Computed values

Crystal  Space group  Functional  Remark  Result
YMn3Al4O12  Im-3  HSE06  -  electronic dielectric constant 4.31; optical refractive index 2.08; optical anisotropy Δn 0.000; normal-incidence reflectivity from ε$_{∞}$ 0.122; electronic contribution to the polarizability 23.1 Å³ per formula unit
Cu2HgSiSeS3  Cm  r2SCAN  -  electronic dielectric constant 8.92; ε$_{ion}$ 4.93; optical refractive index 2.99; optical anisotropy Δn 0.207; normal-incidence reflectivity from ε$_{∞}$ 0.248; electronic contribution to the polarizability 27.7 Å³ per formula unit
CuPt-ordered GaAlAs$_{2}$  -  HSE06  -  electronic dielectric constant 9.43; optical refractive index 3.07; optical anisotropy Δn 0.012; normal-incidence reflectivity from ε$_{∞}$ 0.259; electronic contribution to the polarizability 16.1 Å³ per formula unit
cubic RuSi (ruthenium monosilicide)  F$\bar{4}$3m  HSE06+D3  -  electronic dielectric constant 39.05; lowest zone-center optical phonon frequency 436 1/cm; highest Γ-point phonon frequency including LO–TO splitting 474 1/cm
rhombohedral SrNi$_{4}$O$_{8}$  R$\bar{3}$m  HSE06, on the structure from r2SCAN+U  -  electronic dielectric constant 5.83
triclinic AgCuF$_{3}$  P$\bar{1}$  HSE06  -  electronic dielectric constant 2.79; optical refractive index 1.67; optical anisotropy Δn 0.036; normal-incidence reflectivity from ε$_{∞}$ 0.063; electronic contribution to the polarizability 5.55 Å³ per formula unit
monoclinic ZrSnGe$_{2}$O$_{7}$  C2  r2SCAN  has imaginary modes  electronic dielectric constant 4.21; optical refractive index 2.05; optical anisotropy Δn 0.106; normal-incidence reflectivity from ε$_{∞}$ 0.119; electronic contribution to the polarizability 18.6 Å³ per formula unit; highest longitudinal-optic (LO) polar mode frequency 912 1/cm
orthorhombic Mg$_{2}$VO$_{3}$  Immm  HSE06  -  electronic dielectric constant 3.69; optical refractive index 1.92; optical anisotropy Δn 0.100; normal-incidence reflectivity from ε$_{∞}$ 0.099; electronic contribution to the polarizability 6.48 Å³ per formula unit